{"compound": "Pd2In3", "space_group": "P-3m1, trigonal", "method": "DFT-PBE", "volume of the unit cell (Z = 1) [Å³]": 103.4}
{"compound": "Au3InSb2", "space_group": "Cmcm, orthorhombic", "method": "PET-OMAD-S (machine-learned potential)", "volume of the unit cell [Å³]": 544.8, "number of atoms in the cell": 24}
{"compound": "Sc3YAl2N6", "space_group": "Cm, monoclinic", "method": "DFT-PBEsol", "volume of the unit cell [Å³]": 311.5, "number of atoms in the cell": 24}
{"compound": "ScMg2Rh", "space_group": "P4mm, tetragonal", "method": "DFT-r2SCAN", "volume of the unit cell [Å³]": 77.80, "number of atoms in the cell": 4}
{"compound": "SrAg4Al6", "space_group": "P-6m2, hexagonal", "method": "DFT-r2SCAN", "volume of the unit cell [Å³]": 206.5, "number of formula units Z": 1, "volume per atom [Å³]": 18.77}
{"compound": "Cr3FeAl4", "space_group": "P4/mmm, tetragonal", "method": "DFT-PBEsol", "remark": "not the ground state", "volume of the unit cell [Å³]": 104.2, "number of atoms in the cell": 8, "volume per atom [Å³]": 13.02}
{"compound": "Nb4Ni3Pt", "space_group": "Fmm2, orthorhombic", "method": "PET-OMat-S (machine-learned potential)", "volume of the unit cell [Å³]": 481.3, "number of atoms in the cell": 32}
{"compound": "Ga3N2Sb", "space_group": "I-4m2, tetragonal", "method": "PET-OMAD-S (machine-learned potential)", "volume of the unit cell [Å³]": 193.9, "number of formula units Z": 2}
{"compound": "KBSiS4", "space_group": "I-4, tetragonal", "method": "DFT-r2SCAN", "volume of the unit cell (Z = 2) [Å³]": 312.3}
{"compound": "rock salt TiC", "method": "DFT-r2SCAN", "volume of the unit cell (Z = 4) [Å³]": 81.24}
{"compound": "BaRh3Cu2", "space_group": "P6/mmm, hexagonal", "method": "MACE-MPA-0 (machine-learned potential)", "volume of the unit cell (Z = 1) [Å³]": 108.9}
{"compound": "TiSi4TaC6", "space_group": "P3m1, trigonal", "method": "r2SCAN+SOC", "volume of the unit cell (Z = 1) [Å³]": 137.2, "volume per atom [Å³]": 11.43}